DFT results

r2SCAN gives TaCo (P63/mmc) an energy above the ground-state hull of 95 meV per atom, a cohesion energy of 6.45 eV per atom, a DOS at the Fermi level of 0.82 per eV per atom, an unrenormalised electronic heat capacity coefficient of 3.86 mJ/(mol K²), a calculated density of 14.34 g/cm³ and an energy of formation including the spin-orbit interaction of -0.120 eV per atom.
PBEsol+DMFT gives Co3Ni2Cu (P4mm) a Sommerfeld parameter γ of 99.42 mJ/(mol K²).
PBEsol+DMFT gives NbAl6 (C2/m) a Sommerfeld parameter γ of 8.015 mJ/(mol K²).
r2SCAN predicts that Zr4RhPt (Cmmm) has an energy above the ground-state hull of 31 meV per atom, a cohesion energy of 6.33 eV per atom, a DOS at the Fermi level of 0.61 per eV per atom, an unrenormalised electronic heat capacity coefficient of 8.64 mJ/(mol K²), a calculated density of 9.35 g/cm³ and an energy of formation including the spin-orbit interaction of -0.675 eV per atom.
r2SCAN gives Sc6Ir5Au (Cmmm) an energy above the ground-state hull of 35 meV per atom, a cohesion energy of 6.31 eV per atom, a DOS at the Fermi level of 0.39 per eV per atom, an unrenormalised electronic heat capacity coefficient of 11.0 mJ/(mol K²), a calculated density of 11.6 g/cm³ and an energy of formation including the spin-orbit interaction of -1.036 eV per atom.
r2SCAN predicts that ScZr5Ga3 (P63/mcm) has an energy above the ground-state hull of 43 meV per atom, a cohesion energy of 5.04 eV per atom, a DOS at the Fermi level of 0.77 per eV per atom, an unrenormalised electronic heat capacity coefficient of 16.38 mJ/(mol K²) and a calculated density of 6.55 g/cm³.
r2SCAN gives Y2CuSi2 (C2/m) an energy above the ground-state hull of 44 meV per atom, a cohesion energy of 5.05 eV per atom, a DOS at the Fermi level of 0.41 per eV per atom, an unrenormalised electronic heat capacity coefficient of 4.80 mJ/(mol K²) and a calculated density of 5.10 g/cm³.
r2SCAN+rVV10 predicts that Ba12FeSi3S20 (Pm) has a vibrational entropy at 50 K of 169 J/(mol K), a vibrational entropy at 100 K of 472 J/(mol K), a vibrational entropy at 200 K of 936 J/(mol K), a vibrational entropy at 298 K of 1249 J/(mol K), a vibrational entropy at 600 K of 1847 J/(mol K) and a vibrational entropy at 1000 K of 2297 J/(mol K).
r2SCAN predicts that Sc2V3Ge4 (Pnma) has an energy above the ground-state hull of 0.0 meV per atom, a cohesion energy of 4.86 eV per atom, a DOS at the Fermi level of 0.37 per eV per atom, an unrenormalised electronic heat capacity coefficient of 7.83 mJ/(mol K²) and a calculated density of 6.13 g/cm³.
PBEsol+DMFT gives TiB3 (R-3m) a Sommerfeld parameter γ of 2.868 mJ/(mol K²).
r2SCAN predicts that CoRhPd4 (C2/m) has an energy above the ground-state hull of 79 meV per atom, a cohesion energy of 4.37 eV per atom, a DOS at the Fermi level of 0.88 per eV per atom, an unrenormalised electronic heat capacity coefficient of 12.42 mJ/(mol K²) and a calculated density of 11.38 g/cm³.
r2SCAN+rVV10, harmonic gives Bi2MoO6 (P21) a band-edge frequency ratio f_upper/f_lower of the first phononic bandgap calculated with r2SCAN (1 if no gap exists) of 1.12, a phonon zero-point energy computed with the r2SCAN functional of 58.6 meV per atom and a vibrational entropy S_vib at 298 K (r2SCAN) of 231.3 J/(mol K).
r2SCAN+rVV10 predicts that EuYb2SbI3 (P4/mmm) has an energy above the ground-state hull of 30 meV per atom, a cohesion energy of 3.57 eV per atom, a DOS at the Fermi level of 0.10 per eV per atom, an unrenormalised electronic heat capacity coefficient of 1.68 mJ/(mol K²), a calculated density of 6.55 g/cm³ and an energy of formation including the spin-orbit interaction of -1.529 eV per atom.
PBEsol+DMFT gives Cu2AuGaSe2S2 (Fmm2) (periodic 1/1 multilayer) a Sommerfeld parameter γ of 15.624 mJ/(mol K²).
PBEsol+DMFT predicts that AlTi2C (Cmmm) has a Sommerfeld parameter γ of 8.988 mJ/(mol K²). Experiment gives AlTi2C (MAX phase, P63/mmc) a Sommerfeld coefficient of 4.6 mJ/(mol K²) (low-temperature heat capacity).
r2SCAN gives ScFe2Si2 (Pbcm) a vibrational entropy at 50 K of 3.0 J/(mol K), a vibrational entropy at 100 K of 20.0 J/(mol K), a vibrational entropy at 200 K of 68.0 J/(mol K), a vibrational entropy at 298 K of 107.5 J/(mol K), a vibrational entropy at 600 K of 188.0 J/(mol K) and a vibrational entropy at 1000 K of 250.0 J/(mol K).
r2SCAN predicts that Mo2RhCu (Pmmm) has a lowest ω_opt(Γ) (< 0 if imaginary) of 116.4 cm-1, an isotropically averaged linear thermal expansion coefficient (TEC) at 300 K of 8.036 ×10⁻⁶ K⁻¹, a Grüneisen parameter at 300 K of 2.173, a Cp (300 K) of 97.20 J/(mol K) and a S_298.15 of 127.16 J/(mol K).
r2SCAN gives Sr4Al3Sn (Pmm2) an energy above the ground-state hull of 80 meV per atom, a cohesion energy of 3.04 eV per atom, a DOS at the Fermi level of 0.59 per eV per atom, an unrenormalised electronic heat capacity coefficient of 11.04 mJ/(mol K²), a calculated density of 3.35 g/cm³ and an energy of formation including the spin-orbit interaction of -0.386 eV per atom.
r2SCAN, harmonic gives Y10TiB16O3 (P-3m1) a band-edge frequency ratio f_upper/f_lower of the first phononic bandgap calculated with r2SCAN (1 if no gap exists) of 1.13, a phonon zero-point energy computed with the r2SCAN functional of 72.1 meV per atom and a vibrational entropy S_vib at 298 K (r2SCAN) of 489 J/(mol K).
PBEsol+DMFT at 600 K with a fixed double counting gives C49 titanium disilicide (TiSi2) (Cmcm) a share of the density of states projected onto magnetic ions at the poorer gap edge in dynamical mean-field theory (0 if there is no gap or a wide band sets it) of 0.00 % and an electronic heat capacity coefficient by DMFT of 1.86 mJ/(mol K²). Experimentally, TiSi2 (face-centred orthorhombic, Fddd) has a Sommerfeld coefficient of 3.36 mJ/(mol K²) (single crystal, low-temperature heat capacity).
PBEsol+DMFT predicts that Cr7Pb (I4/mmm) (cell parameters taken from Cr7Ga) has a Sommerfeld parameter γ of 18.864 mJ/(mol K²).
r2SCAN predicts that CaHf2ZrN4 (Imma) has an energy above the ground-state hull of 30 meV per atom, a cohesion energy of 6.82 eV per atom, a DOS at the Fermi level of 0.20 per eV per atom, an unrenormalised electronic heat capacity coefficient of 3.84 mJ/(mol K²), a calculated density of 9.23 g/cm³ and an energy of formation including the spin-orbit interaction of -1.862 eV per atom.
PBEsol+DMFT predicts that TaTiPtSe6 (Cm) (under 1 GPa pressure) has a Sommerfeld parameter γ of 12.285 mJ/(mol K²).
r2SCAN gives LaMgRhIn3 (Pmma) an energy above the ground-state hull of 0.0 meV per atom, a cohesion energy of 3.69 eV per atom, a DOS at the Fermi level of 0.41 per eV per atom, an unrenormalised electronic heat capacity coefficient of 5.82 mJ/(mol K²) and a calculated density of 7.40 g/cm³.